Compound & Symmetry & System & Theory & Remark & Result & measured \\
\hline
Cs$_2$Ba$_3$Cu$_2$Sb$_2$S$_{10}$ & C2/m & - & r2SCAN+rVV10 & - & B/G 1.99; longitudinal elastic wave velocity (v$_l$) 3.61 km s⁻¹; v$_t$ 1.98 km s⁻¹; mean acoustic wave velocity 2.21 km s⁻¹; T$_{Debye}$ 221 K; lower limit of lattice thermal conductivity 0.48 W m⁻¹ K⁻¹ & - \\
SrCa$_{11}$ & P6/mmm & - & r2SCAN & - & nearest-neighbour Ca–Ca distance 3.66 Å; nearest-neighbour Sr–Sr distance 3.85 Å & - \\
strontium gallium sulfide & Fddd & (131) face & r2SCAN+rVV10 & - & E$_{surf}$ 0.65 J/m^2 & - \\
Ni$_{12}$GeSb$_3$ & P4/mmm & - & r2SCAN & - & unscreened Drude plasma energy 3.25 eV; lowest principal unscreened plasma frequency 2.88 eV; ħω of the lowest plasmon 17.26 eV; localised surface plasmon Q factor (−ε$_1$/ε$_2$) for 633 nm light 0.53; percentage of solar radiation absorbed by an opaque slab 39 %; visible light transmission (VLT) through a 10 nm film 26 % & - \\
BaSi$_7$N$_{10}$ & Pc & potassium substituting for barium & r2SCAN with HSE06 band edges & further charges may be stable & unpaired-spin count for q = 0 1; unpaired-spin count for q = -1 0.00 & - \\
Sc$_3$Pd$_2$In & P4/mmm & - & r2SCAN & - & Bader partial charge averaged over Sc sites 1.53 e; Bader partial charge averaged over Pd sites -1.69 e; Bader partial charge averaged over In sites -1.21 e & - \\
C$_{10}$H$_{15}$Cl & P$\bar{1}$ & - & HSE06 & - & calculated VBM–CBM gap 6.65 eV & - \\
MgMnSc$_2$O$_6$ & R$\bar{3}$ & - & r2SCAN+U & - & manganese site moment 2.61 Bohr magnetons & - \\
Sr10Bi4O3 & I4/mmm & (001) surface, ending in SrBi over Sr2O and, on the other side, ending in O over 2 Sr & r2SCAN+rVV10 & - & averaged surface energy E$_{surf}$ 0.39 J/m^2; average tensile surface stress (τ$_{11}$ + τ$_{22}$)/2 0.9 N/m & - \\
KCe2AgSe4 & Cmcm & - & r2SCAN+rVV10 & - & net magnetization 0.00 μB/atom & - \\
film of bcc Ta (110) on tetragonal AgAlSe$_2$ (110) & - & - & r2SCAN+rVV10 with HSE06 band edges & this method failed a lab check: a barrier's change between two metals on one substrate & electron injection barrier 0.241 eV; hole injection barrier 2.07 eV & - \\
zinc telluride & F$\bar{4}$3m & - & r2SCAN0 & - & calculated largest spacing between adjacent energy levels near the Fermi level 3.330 eV; calculated occupied-unoccupied gap 3.330 eV & band gap 2.28 eV (298 K) \\
V$_2$WNb$_2$ & R$\bar{3}$m & - & r2SCAN & - & calculated VBM–CBM gap 0.00 eV & - \\
Pd$_6$CuAu$_2$Zn$_3$ & Cmmm & under 5 GPa pressure & PBEsol & - & lowest zone-center optical phonon frequency (negative if imaginary) 80.12 cm-1 & - \\
K3Al2As3 & P21/m & As vacancy, site 2e at 0.67 0.25 0.26 & DD-RSH-CAM & further charges may be stable & (2-/1-) defect level above the top of the valence band 2.40 eV; (2-/1-) defect level below the bottom of the conduction band 0.08 eV & - \\
FeCoSn$_4$ & I422 & - & r2SCAN & - & abs(m$_{spin}$) on Fe (SOC) 2.53 Bohr magnetons; abs(m$_{spin}$) on Co (SOC) 1.33 Bohr magnetons & - \\